Computed values

Ag2ZnSiS2Te2 (space group Fmm2) by PET-OMAD-S (machine-learned potential) -> compression modulus 56 GPa
monoclinic AlCa3N3 (space group #14), point defect N_Al, in the growth limit that most favours this defect by r2SCAN with HSE06 band edges -> defect formation energy at the valence band maximum (q = +2) 1.76 eV, defect formation energy at the valence band maximum (q = +1) 3.56 eV, defect formation energy at the valence band maximum (q = -1) 6.38 eV, defect formation energy at the valence band maximum (q = -2) 8.15 eV, defect formation energy at the valence band maximum (q = -3) 10.75 eV, defect formation energy at the valence band maximum (q = -4) 13.54 eV
hexagonal K7Cs6 (space group #194) by r2SCAN -> shear elastic modulus 1.3 GPa, Young's modulus 3.3 GPa, ν 0.28, mass density 1.40 g/cm3, bulk modulus 2.5 GPa, elastic anisotropy index Aᵁ 0.32
amorphous Ge39Se61 by r2SCAN+rVV10 (remark: a learned potential made the glass) -> specific heat capacity in the harmonic approximation at 100 K 0.222 kJ/(kg K), specific heat capacity in the harmonic approximation at 150 K 0.267 kJ/(kg K), specific heat capacity in the harmonic approximation at 200 K 0.290 kJ/(kg K), specific heat capacity in the harmonic approximation at 250 K 0.302 kJ/(kg K), specific heat capacity in the harmonic approximation at room temperature 0.309 kJ/(kg K), specific heat capacity in the harmonic approximation at 400 K 0.316 kJ/(kg K)
A15 GaV3 (space group #223), +3% (001) biaxial strain, out-of-plane dimension fixed by HSE06 (remark: without LO-TO splitting) -> ω_max(Γ) 245 cm^-1
CsAlO2 (space group Fd-3m), holes by r2SCAN + spin-orbit coupling -> Seebeck coefficient at 600 K and a carrier concentration of 1e+18 cm⁻³ 811 μV/K, Seebeck coefficient at 600 K and a carrier concentration of 1e+19 cm⁻³ 612 μV/K, Seebeck coefficient at 600 K and a carrier concentration of 1e+20 cm⁻³ 414 μV/K, Seebeck coefficient at 600 K and a carrier concentration of 1e+21 cm⁻³ 215 μV/K
monoclinic Er3NdS6 (space group #11), point defect F_S, 2e site at (0.48, 0.25, 0.11), most favorable growth conditions for the defect by r2SCAN with HSE06 band edges (remark: further charges may be stable) -> formation energy with the Fermi level at midgap -0.37 eV
Ru3Ir2NiAl2 (space group P4/mmm) by PET-OMat-S (machine-learned potential) -> volume 13.5 Å3/atom
orthorhombic Nb4Ta2Ca5RbO19 (space group #26) by r2SCAN -> net spin moment 0.00 μ_B/atom
monoclinic SnZnCu2Se3S (space group #8) by r2SCAN -> compression modulus 67 GPa
La2IrCu (space group Amm2) by r2SCAN -> La 5d orbital occupancy per atom 2.2, occupied La 5d band center relative to the Fermi level -2.27 eV, La 4f orbital occupancy per atom 0.2, occupied La 4f band center relative to the Fermi level -1.90 eV, Ir 5d orbital occupancy per atom 8.1, occupied Ir 5d band center relative to the Fermi level -2.36 eV
CsBa2I5 (space group P21/c) by r2SCAN+rVV10 -> computed Eg^dir 4.04 eV
hexagonal RuB (space group #194) by r2SCAN -> DOS within ~0.2 eV of EF 0.741 states/eV per atom, average Fermi velocity 4.013 10⁵ m/s
monoclinic C7H7CuINO2 (space group #14) by r2SCAN + spin-orbit coupling -> valence-band spin-splitting energy 0.00 meV, valence-band spin-splitting coefficient α 0.00 eV Å, conduction-band spin splitting Δc 0.00 meV, SOC-induced spin-splitting parameter α (conduction band) 0.00 eV Å
monoclinic SbAsV2O8 (space group #3) by HSE06 -> volume 17.3 Å3/atom
monoclinic In4N3P (space group #6) by PBEsol -> wavenumber of the lowest-lying optical phonon at the Brillouin zone centre (negative if imaginary) 58.36 cm^-1
orthorhombic ScCuRbSe3 (space group #63) by r2SCAN+rVV10 -> Cu-3d N(EF) per eV per Cu atom 0.86, Sc-3d N(EF) per eV per Sc atom 0.15, Se-4p N(EF) per eV per Se atom 0.82
monoclinic FeK2F5 (space group #12) by r2SCAN+U -> average QTAIM atomic volume of K 18.5 Å3, average QTAIM atomic volume of Fe 7.2 Å3, average QTAIM atomic volume of F 14.9 Å3
Ba2CuHgO4 (space group P4/mmm), at 300 K by r2SCAN -> cubic anharmonic force as a percentage of the harmonic force at classical thermal displacements 23, 100 × τ_4ph⁻¹/τ_total⁻¹ for heat-carrying modes 10, off-diagonal contribution to lattice thermal conductivity in percent 4
PaPt2Zn (space group R-3m) by r2SCAN -> plasma frequency 4.19 eV, RMS Fermi velocity 3.72 ×10⁵ m/s, resistivity–mean free path product (ρλ) 10.9 ×10⁻¹⁶ Ω m², minimum plasma frequency 3.35 eV, ħω_p (max) 4.55 eV, best-axis ρλ 9.24 ×10⁻¹⁶ Ω m²
rhombohedral AgSnS2O8 (space group #148) by r2SCAN and HSE06 (remark: has imaginary modes) -> electronic part of the relative permittivity (εel) 3.46, n 1.86, birefringence magnitude 0.002, optical reflectivity at photon energies below Eg 0.090, optical polarizability 16.3 Å³ per formula unit, frequency of the highest polar LO mode 1262 cm^-1
La9In4C (space group I4/m) by r2SCAN -> shortest La–C bond length 2.58 Å, shortest La–In bond length 3.23 Å
trigonal Yb2O2Se (space group #164) by r2SCAN -> average QTAIM atomic volume of Yb 13.2 Å3, average QTAIM atomic volume of O 13.8 Å3, average QTAIM atomic volume of Se 29.0 Å3
triclinic Ag2SrSiSe3S (space group #1) by r2SCAN+rVV10 and r2SCAN -> frequency of the strongest IR mode 498 cm^-1, absolute infrared intensity of the most intense band 508 km/mol, IR intensity summed over all modes 1933 km/mol, frequency of the highest polar LO mode 519 cm^-1
tetragonal SnPtCoO6 (space group #102) by r2SCAN+U -> Fermi-level DOS including spin-orbit effects 0.24 per eV per atom
tetragonal Al4Sr9Ba3O16F4 (space group #89) by r2SCAN -> total (electronic + ionic) dielectric constant 14.7
cubic ZrInBa2O6 (space group #225) by HSE06 -> computed bandgap Eg for a single spin orientation 6.50 eV
tetragonal Li2MgGeS4 (space group #121), using the MgLi2SnS4 cell parameters by r2SCAN -> elastic stiffness coefficient c33 43.05 GPa, elastic stiffness coefficient c44 23.60 GPa, isotropic Poisson ratio (VRH) 0.253, longitudinal sound velocity vl (polycrystalline) 5.166 km s⁻¹, S-wave velocity of the polycrystalline material 2.969 km s⁻¹, Debye temperature derived from elastic moduli 349.6 K
AlAs1−xPx (x = 0.375)/GaAs1−xPx (x = 0.4375), strained to GaAs (110) by HSE06 + spin-orbit coupling -> conduction band offset of GaAs0.5625P0.4375 with respect to AlAs0.625P0.375 0.161 eV, valence band offset of AlAs0.625P0.375 with respect to GaAs0.5625P0.4375 -0.556 eV, computed band gap Eg of AlAs0.625P0.375 1.986 eV, computed band gap Eg of GaAs0.5625P0.4375 1.591 eV
orthorhombic YbGdS3 (space group #63) by r2SCAN shifted to the HSE06 gap -> refractive index in the long-wavelength limit 2.94, electronic part of the relative permittivity (εel) 8.62, 589 nm refractive index 1.81, long-wavelength refractive-index anisotropy 0.183, birefringence value (Δn) at λ = 589 nm 0.877, optical absorption edge at 1 μm⁻¹ (direct transitions only) 1.71 eV
CaPt5Ge2 (space group Immm) by r2SCAN -> Ca-3d N(EF) per eV per Ca atom 0.26, Pt-5d N(EF) per eV per Pt atom 0.25, Ge-4s N(EF) per eV per Ge atom 0.037, Ge-4p N(EF) per eV per Ge atom 0.30
monoclinic Rh2Sr2Sb (space group #15) by r2SCAN -> L* value 76, CIE 1976 a* coordinate 2, CIELAB b* 4, colour coordinate C* (CIELAB) 5